Calculated properties

## Cd$_3$AsI$_3$ [Amm2, No. 38]
r2SCAN+rVV10 results
average volume per atom: 37 Å^3/atom

## NaAcO$_2$ [Pnma, No. 62]
r2SCAN results
magnetization M: 0.0 μB per atom

## LuLi [Pm-3m], on the lattice of LuAu
r2SCAN results
intrinsic resistivity at 300 K: 24 μΩ cm

## MoNbAlC [P$\bar{6}$m2, No. 187]
PBEsol results
minimum optical phonon frequency ω$_{min}$ at the Γ point (imaginary modes negative): 81.57 cm-1
basal-plane resistivity due to electron-phonon scattering at 300 K: 15.34 μΩ cm
phonon-limited electrical resistivity ρ$_c$ at 300 K: 62.21 μΩ cm
total EPC strength λ: 0.353
electron mean free path at 300 K: 7.636 nm

## cubic NaSbO$_3$ [Fd$\bar{3}$m, No. 227]
r2SCAN results
ρ: 4.74 g/cm³
energy relative to the most stable decomposition products: 40 meV atom⁻¹
atomisation energy per atom: 4.18 eV/atom
expt.: NaSbO3 (R-3): density = 4.8 g/cm³ (powder, commercial grade, about 95% pure)

## LaAlGe [I41md], +3.6% biaxial strain in the (001) plane, other dimensions held
revPBE+D3(BJ) results
DOS near E$_F$ (about ±0.2 eV): 0.270 states/eV per atom
strain energy E$_s$: 28.53 meV atom⁻¹
average in-plane stress (tensile positive): 4.980 GPa

## vacancy-ordered double perovskite Cs$_2$HfI$_6$
HSE06 results
E$_f$: -1.4 eV/atom

## Li$_5$Ni$_2$NbO$_8$ [P2, No. 3], double counting: following, kelvin: 600
PBEsol+DMFT at 600 K, paramagnetic results
PM-state E$_{gap}$ (DMFT): 1.2 eV
largest PM-state long-lived site magnetic moment along one axis calculated with DMFT: 1.8 μB
largest DMFT instantaneous on-site magnetic moment (z component): 1.88 μB

## anti-Ruddlesden-Popper Na$_4$OI$_2$
rev-vdW-DF2 results
magnetization M: 0.0 μB per atom

## AuGa2 [Fm-3m]
WC results
remark: without LO-TO splitting
top zone-centre optical mode: 151 cm-1

## perovskite TlMnF$_3$
r2SCAN, averaged at 300 K results
mean hole effective mass m$_h$*: 9.19 m_e

## KCaH$_3$ [Pnma, No. 62]
HSE06 results
theoretical E$_g$: 4.5 eV

## Np$_3$Zr$_3$Ru$_4$Hg$_2$ [P4/mmm, No. 123]
PBE results
average volume per atom: 20 Å^3/atom

## ZrS$_3$ [P2$_1$/m, No. 11]
r2SCAN+rVV10 results
ρ: 3.72 g/cm³
energy relative to the most stable decomposition products: -92 meV atom⁻¹
atomisation energy per atom: 5.24 eV/atom
expt.: density = 3.66 g/cm³ (monoclinic, 298 K)

## LaLuAl2O6 [I-42m], at 12 GPa
PET-OMat-S (machine-learned potential) results
average volume per atom: 10 Å^3/atom

## NaSbSe$_2$ [R$\bar{3}$m, No. 166]
PBE results
average volume per atom: 26 Å^3/atom